First-principles data

Q: What does r2SCAN give for double perovskite cesium sodium scandium chloride?
A: The M_tot per f.u. is 0.00 μB.

Task: estimate the r²SCAN+rVV10 result for Ga2HfI6 in P21/c.
Answer: M_tot per f.u. 0.00 μB

Task: estimate the HSE06 result for KHgBi in P6_3/mmc, No. 194.
Answer: M_tot per f.u. 0.00 μB

Task: estimate the mBEEF result for spinel nickel germanate (remark: other calculations of this phase find no net moment).
Answer: M_tot per f.u. 4.00 μB

Q: What does optB86b-vdW give for CeRhAs in Pnma, No. 62?
A: The M_tot per f.u. is 0.00 μB.

Task: estimate the r2SCAN result for Rb3SnP3S8 in Cmcm, No. 63.
Answer: M_tot per f.u. 0.00 μB

Task: estimate the revPBE+D3 result for Ni2Mo3O8 in P6_3mc, No. 186 (remark: D3 may have made this false; in its own antiferromagnetic order).
Answer: M_tot per f.u. 0.00 μB

Task: estimate the r²SCAN-L result for W4TiC5 in P-6m2, No. 187 (remark: other calculations of this phase find no net moment).
Answer: M_tot per f.u. 0.61 μB